First-principles data

KRb4Cs3Cl8 (space group R-3m, No. 166) was studied in r2SCAN+rVV10, where its quadrupole coupling size (K) equals 0.696 MHz and its highest NQR line (K) equals 0.348 MHz.
Within r2SCAN+U, HfCuF6 (space group I4/mmm, No. 139) is found to have a quadrupole coupling size (Hf) of 1025 MHz and a highest NQR line (Hf) of 220 MHz.
CaCu2Au10 (space group Fmmm) was studied in r2SCAN, where its quadrupole coupling size (Cu) equals 15.3 MHz and its highest NQR line (Cu) equals 7.94 MHz.
SrB2Se6 (space group Cmce) was studied in r2SCAN+rVV10, where its quadrupole coupling size (B) equals 0.281 MHz and its highest NQR line (B) equals 0.159 MHz.